Computed values

orthorhombic As1 Bi1 Sb2 in Pmn2₁ / r2SCAN+rVV10 / net magnetic moment 0.00 μB/formula unit
monoclinic Hf1 Se4 Ta1 in C2/m / r2SCAN+rVV10 / total spin moment 0.00 μB per formula unit
orthorhombic Ba1 Pd2 Sn1 in Pnma / DFT (r2SCAN) / total spin moment 0.00 μB/formula unit
monoclinic Mn1 Nb1 O6 Sr2 in C2/m / r2SCAN+U / total spin moment 0.00 μB/formula unit
orthorhombic Ir1 Mn1 Y1 in Imma / DFT (r2SCAN) / total spin moment 0.00 μB per formula unit
MnAl in P4/mmm / DFT (r2SCAN) (remark: other calculations of this phase find no net moment) / magnetic moment 2.53 μB/formula unit
orthorhombic Fe3 In1 Pt4 in Pmmm / DFT-PBEsol (remark: another spin order may be lower) / net magnetic moment 9.65 μB/formula unit
Cu3Au-type ScPt₃ / revTPSS / net moment per formula unit 0.00 μB
monoclinic Bi3 O28 Pa1 Y12 in C2/m / r2SCANh / total magnetic moment 0.00 μB per formula unit
tetragonal Al2 Hf1 Ti2 in P4/mbm / DFT (r2SCAN) / total magnetic moment 0.00 μB/formula unit
tetragonal Ag2 Si1 Te4 Zn1 in I4̄ / DFT (r2SCAN) / magnetic moment 0.00 μB/formula unit
NiGa2Se4 in P-3m1 / r2SCAN+rVV10 / total magnetization 0.00 μB per formula unit
YZrPS2 in Fddd / DFT (r2SCAN) / total magnetic moment per formula unit 0.00 μB
MnTaF6 in P42/mcm / PBE+U (remark: another spin order may be lower) / net moment per formula unit 4.0 μB
cubic Ca1 F3 Mn1 in Pm3̄m / r2SCAN+U / total spin moment 0.00 μB/formula unit
cubic In1 Sn1 Ta6 in Pm3̄ / DFT-PBE / net magnetic moment 0.00 μB/formula unit
orthorhombic potassium ozonide (KO₃) in Imm2 / DFT (r2SCAN) (remark: the magnetic order is undecided) / magnetic moment 0.00 μB/formula unit
tetragonal La2 Pb1 Pd2 in P4/mbm / DFT (r2SCAN) / net moment per formula unit 0.00 μB
cubic Br3 Hg1 Lu1 in Pm3̄m / DFT (r2SCAN) / total magnetization 0.00 μB per formula unit
LaMnSbO6 in P312 / r2SCAN+U / magnetic moment 0.00 μB/formula unit
Sr2Be2O3Te in R32 / hybrid DFT (HSE06) / total spin moment per formula unit 0.00 μB
hexagonal Ge1 Ni2 Si1 Sr8 in P6̄m2 / DFT (r2SCAN) / total spin moment per formula unit 0.01 μB
monoclinic Ag3 Cu1 Mg4 Sb4 in Cc / DFT (r2SCAN) / total magnetic moment 0.00 μB/formula unit
trigonal B4 P3 Ti1 V4 in P3m1 / r2SCAN+rVV10 / total magnetic moment per formula unit 0.00 μB